Calculated properties

| formula | symmetry | method | elastic constant (C44) [GPa] | elastic constant (C55) [GPa] | elastic constant (C66) [GPa] |
|---|---|---|---|---|---|
| Sr3Ge2Si2 | Immm | r2SCAN | 30.1 | 28.9 | 44.7 |